With r2SCAN meta-GGA, we obtain for Ga5N2As3 (R3m, No. 160) a unit cell volume (hexagonal axes) of 539.3 Å³ and a number of atoms in the cell of 30.
With r2SCAN meta-GGA, we obtain for Ti4V3C2N5 (I4/mmm, No. 139) a unit-cell volume of 259.0 Å³ and a number of formula units Z of 2.